{"compound": "γ-CuI", "space_group": "F-43m", "method": "hybrid DFT (HSE06)", "HSE06 density-of-states hole mass m_dh [m₀]": 0.99, "HSE06 hole complexity factor": 2.0, "m_h* in the lightest direction (HSE06) [m₀]": 0.62, "largest principal hole effective mass (HSE06) [m₀]": 0.62, "minimum same-k energy spacing between the topmost valence band and the next near the valence band maximum in HSE06 [eV]": 0.00, "assured hole Fermi surface complexity factor (HSE06)": 2.0}
{"compound": "Cu2MgSiS4", "space_group": "Pmn21", "method": "HSE06 with spin-orbit coupling where it matters, at 300 K", "HSE06 density-of-states hole mass m_dh [m₀]": 1.34}
{"compound": "SrLaCuSe3", "space_group": "No. 62", "method": "HSE06 with spin-orbit coupling where it matters, at 300 K", "HSE06 density-of-states hole mass m_dh [m₀]": 0.87}
{"compound": "SrCdAsF", "space_group": "P4/nmm", "method": "HSE06 with spin-orbit coupling where it matters, at 300 K", "HSE06 density-of-states hole mass m_dh [m₀]": 1.18}
{"compound": "silver metavanadate", "space_group": "No. 69", "method": "HSE06 with spin-orbit coupling where it matters, at 300 K", "HSE06 density-of-states hole mass m_dh [m₀]": 1.86}